When LiFePO4 in Pnma, orthorhombic is calculated with r2SCAN+U, the Li root mean square displacement (1D RMSD) at 298 K is 0.131 Å, the Fe root mean square displacement (1D RMSD) at 298 K is 0.076 Å, the P root mean square displacement (1D RMSD) at 298 K is 0.067 Å and the O root mean square displacement (1D RMSD) at 298 K is 0.087 Å.
We ran DFT (r2SCAN) on ThFeAsN in P4/nmm and found that its Fe root mean square displacement (1D RMSD) at 298 K is 0.094 Å and its As root mean square displacement (1D RMSD) at 298 K is 0.090 Å.
When orthorhombic Sr2Si in Pnma is calculated with DFT (r2SCAN), the Sr root mean square displacement (1D RMSD) at 298 K is 0.126 Å and the Si root mean square displacement (1D RMSD) at 298 K is 0.117 Å.
When Dy2Cu(SO4)2(TeO3)2 in P-1, triclinic is calculated with DFT (r2SCAN), the Dy root mean square displacement (1D RMSD) at 298 K is 0.077 Å, the Cu root mean square displacement (1D RMSD) at 298 K is 0.085 Å, the Te root mean square displacement (1D RMSD) at 298 K is 0.079 Å, the S root mean square displacement (1D RMSD) at 298 K is 0.080 Å and the O root mean square displacement (1D RMSD) at 298 K is 0.104 Å.
When AlC4N2H4Br3 in C2/c, monoclinic is calculated with r2SCAN+rVV10, the Al root mean square displacement (1D RMSD) at 298 K is 0.135 Å, the C root mean square displacement (1D RMSD) at 298 K is 0.165 Å, the N root mean square displacement (1D RMSD) at 298 K is 0.143 Å, the H root mean square displacement (1D RMSD) at 298 K is 0.242 Å and the Br root mean square displacement (1D RMSD) at 298 K is 0.171 Å.
We ran DFT (r2SCAN) on Li2Al2Si3O10·2H2O in Fdd2 and found that its Li root mean square displacement (1D RMSD) at 298 K is 0.156 Å, its Al root mean square displacement (1D RMSD) at 298 K is 0.084 Å, its H root mean square displacement (1D RMSD) at 298 K is 0.215 Å, its Si root mean square displacement (1D RMSD) at 298 K is 0.083 Å and its O root mean square displacement (1D RMSD) at 298 K is 0.120 Å.
We ran DFT (r2SCAN) on SrMgB2O5 in P21/c, monoclinic and found that its Sr root mean square displacement (1D RMSD) at 298 K is 0.087 Å, its Mg root mean square displacement (1D RMSD) at 298 K is 0.083 Å, its B root mean square displacement (1D RMSD) at 298 K is 0.082 Å and its O root mean square displacement (1D RMSD) at 298 K is 0.097 Å.
When Sn5O6 in P21/c, monoclinic is calculated with r2SCAN+rVV10, the Sn root mean square displacement (1D RMSD) at 298 K is 0.095 Å and the O root mean square displacement (1D RMSD) at 298 K is 0.107 Å.
We ran DFT (r2SCAN) on TmZn2 in Imma, orthorhombic and found that its Tm root mean square displacement (1D RMSD) at 298 K is 0.087 Å and its Zn root mean square displacement (1D RMSD) at 298 K is 0.093 Å.
When MgMo2O7 in P21/c, monoclinic is calculated with DFT (r2SCAN), the Mg root mean square displacement (1D RMSD) at 298 K is 0.099 Å, the Mo root mean square displacement (1D RMSD) at 298 K is 0.100 Å and the O root mean square displacement (1D RMSD) at 298 K is 0.142 Å.
When Mg2MnAl3S8 in R-3m, rhombohedral is calculated with DFT (r2SCAN), the Mg root mean square displacement (1D RMSD) at 298 K is 0.097 Å, the Mn root mean square displacement (1D RMSD) at 298 K is 0.090 Å, the Al root mean square displacement (1D RMSD) at 298 K is 0.096 Å and the S root mean square displacement (1D RMSD) at 298 K is 0.095 Å.
We ran DFT (r2SCAN) on Li2EuGeS4 in I-42m, tetragonal and found that its Li root mean square displacement (1D RMSD) at 298 K is 0.143 Å, its Eu root mean square displacement (1D RMSD) at 298 K is 0.104 Å, its Ge root mean square displacement (1D RMSD) at 298 K is 0.087 Å and its S root mean square displacement (1D RMSD) at 298 K is 0.102 Å.